First-principles data

r2SCAN+rVV10 gives Y2CoSe2F4 (P63/mmc) a cell volume V of 283.1 Å³ and a number of formula units Z of 2.
r2SCAN+rVV10 gives O$_6$SnTi$_2$ (P4$_2$/mnm) a unit cell volume (18 atoms) of 196.0 Å³ and a volume per atom of 10.89 Å³.